{"compound": "Ca7Sb3O2", "space_group": "I4/mmm", "method": "DFT (r2SCAN)", "average Bader volume of Ca [Å3]": 14.5, "average Bader volume of Sb [Å3]": 52.1, "average Bader volume of O [Å3]": 16.3}
{"compound": "Zn₅Ni₅Sr₂", "space_group": "Pmmm", "method": "DFT (r2SCAN)", "average Bader volume of Sr [Å3]": 17.4, "average Bader volume of Ni [Å3]": 16.0, "average Bader volume of Zn [Å3]": 14.8}
{"compound": "ordered K₀.₅Na₀.₅CaCl₃", "space_group": "R3", "method": "r2SCAN+rVV10", "average Bader volume of K [Å3]": 21.3, "average Bader volume of Na [Å3]": 9.8, "average Bader volume of Ca [Å3]": 13.1, "average Bader volume of Cl [Å3]": 35.8}
{"compound": "RaSrCaMoO6", "space_group": "F-43m", "method": "DFT (r2SCAN)", "average Bader volume of Ra [Å3]": 24.9, "average Bader volume of Sr [Å3]": 18.4, "average Bader volume of Ca [Å3]": 10.7, "average Bader volume of Mo [Å3]": 8.2, "average Bader volume of O [Å3]": 14.1}
{"compound": "PtCa₂Ba", "space_group": "Cmcm", "method": "DFT (r2SCAN)", "average Bader volume of Ba [Å3]": 37.6, "average Bader volume of Ca [Å3]": 26.5, "average Bader volume of Pt [Å3]": 50.7}
{"compound": "Zn(NH₃)CO₃", "space_group": "Pna2₁", "method": "r2SCAN+rVV10", "average Bader volume of Zn [Å3]": 11.3, "average Bader volume of C [Å3]": 3.3, "average Bader volume of O [Å3]": 15.9, "average Bader volume of N [Å3]": 16.8, "average Bader volume of H [Å3]": 3.3}
{"compound": "SnPtZr₆", "space_group": "Pm-3", "method": "DFT (r2SCAN)", "average Bader volume of Zr [Å3]": 18.2, "average Bader volume of Pt [Å3]": 30.5, "average Bader volume of Sn [Å3]": 29.4}
{"compound": "Pd₂MgSb", "space_group": "P4/mmm", "method": "DFT (r2SCAN)", "average Bader volume of Mg [Å3]": 5.7, "average Bader volume of Pd [Å3]": 20.7, "average Bader volume of Sb [Å3]": 21.5}
{"compound": "C₁₂H₁₀Br₂O₆", "space_group": "P2₁/c", "method": "r2SCAN+rVV10", "average Bader volume of C [Å3]": 8.1, "average Bader volume of H [Å3]": 6.9, "average Bader volume of O [Å3]": 16.4, "average Bader volume of Br [Å3]": 33.3}
{"compound": "PdBaNaF₆", "space_group": "C2", "method": "DFT (r2SCAN)", "average Bader volume of Na [Å3]": 7.9, "average Bader volume of Ba [Å3]": 26.6, "average Bader volume of Pd [Å3]": 12.4, "average Bader volume of F [Å3]": 16.9}
{"compound": "RbSi", "space_group": "P-43n", "method": "DFT (r2SCAN)", "average Bader volume of Rb [Å3]": 32.0, "average Bader volume of Si [Å3]": 38.0}
{"compound": "nickel (Ni)", "space_group": "P6₃/mmc", "method": "DFT (r2SCAN)", "average Bader volume of Ni [Å3]": 10.6}